Calculations on Rh2NbAl in No. 123 with r2SCAN meta-GGA yield a cell volume V of 57.72 Å³, a number of formula units Z of 1 and a volume per atom of 14.43 Å³.
Calculations on Tl2CdO2Cl4 in C2/m with r²SCAN+rVV10 yield a cell volume V of 394.2 Å³, a number of atoms in the cell of 18 and a volume per atom of 21.90 Å³.